r²SCAN predicts that MgPtNbO6 (P42nm) has a saturation magnetic polarisation Js of 0.12 T and a spin polarization at the Fermi level of -82 %.